Simulation summary

Ru2TaW3 [Cmm2, orthorhombic]; r2SCAN; E_f 0.11 eV/atom
TiS3(001) (P21/m)/AlF3(11-20) (R-3c) interface; r2SCAN+rVV10; work of interfacial separation 0.18 J/m^2; smallest cross-interface atomic separation 3.15 angstrom; interfacial dipole shift -0.15 eV
MgBeHg4Se6 [P3m1]; PBE0-1/3; theoretical electronic band gap 1.51 eV
BaCu2F2Se2Sr [P4mm, tetragonal], hydrogen interstitial, in the growth that favours it most; r2SCAN with HSE06 band edges; ΔE_f(q = +1) with the Fermi energy at the VBM 1.23 eV; ΔE_f(q = -1) with the Fermi energy at the VBM 3.52 eV
In2GaAs3 [P3m1]; MACE-MPA-0 (machine-learned potential); V/N 27.8 Å³ per atom
Ag2InSe4Sr [I-42m, tetragonal]; r2SCAN+rVV10 (remark: metallic, and in good metals electrons carry most of the heat); bulk-to-shear modulus ratio 2.54; v_l 3.58 km s⁻¹; transverse sound velocity 1.82 km s⁻¹; Debye-averaged speed of sound 2.04 km s⁻¹; Θ_D 206 K; theoretical minimum κ_L 0.46 W/(m K)
CoPt2Ni [Pmm2], neutral Pt vacancy (next to 4 Co, 2 Ni and 6 Pt), 32-atom cell, from the pure elements; r2SCAN; formation enthalpy 1.70 eV
Co14FeZn [Amm2, orthorhombic]; r2SCAN+SOC; magnetic hardness parameter κ 0.19; spin part of the magnetisation 1.84 T
InMnNa2Se4 [P2/m, monoclinic]; HSE06; theoretical electronic band gap 0.00 eV
CuLaNi3Zn [P2/m, monoclinic]; r2SCAN; La 5d PDOS at E_F (states/eV/La atom) 0.44; La 4f PDOS at E_F (states/eV/La atom) 0.035; Ni 3d PDOS at E_F (states/eV/Ni atom) 0.30; Cu 3d PDOS at E_F (states/eV/Cu atom) 0.063; Zn 3d PDOS at E_F (states/eV/Zn atom) 0.009
Rb2S3Si [C2/m, monoclinic]; r2SCAN; magnetic moment 0.00 μB per atom
CeO [Fm-3m, cubic]; r2SCAN; E_f -3.08 eV/atom
Ba3Ag2 [I4/mmm]; r2SCAN+rVV10; shear modulus 9.6 GPa; elastic modulus (E) 24.7 GPa; lateral contraction ratio ν 0.29; calculated density 5.40 g cm⁻³; bulk modulus −V(∂P/∂V) 20.0 GPa; universal anisotropy index A^U 0.25
amorphous Ta83Al17 oxide; r2SCAN+rVV10 (remark: a learned potential made the glass; this method failed its lab check; its conductivities tend to be low); thermal conductivity at 300 K from Allen-Feldman theory 0.664 W/(m K); thermal diffusivity at 300 K 0.305 mm²/s
Ge(110) (Fd-3m) with an InP(110) (F-43m) overlayer; r2SCAN+rVV10 with HSE06 band edges; VBO (InP relative to Ge) -0.92 eV; vs measured: the interface of Ge with InP: valence band offset 0.64 eV (in size, photoemission)
O8P2SnSr [C2/c, monoclinic], free holes; r2SCAN+SOC; thermoelectric power at 300 K and a carrier density of 1e+18 cm⁻³ 621 μV K⁻¹; thermoelectric power at 300 K and a carrier density of 1e+19 cm⁻³ 423 μV K⁻¹; thermoelectric power at 300 K and a carrier density of 1e+20 cm⁻³ 233 μV K⁻¹; thermoelectric power at 300 K and a carrier density of 1e+21 cm⁻³ 93 μV K⁻¹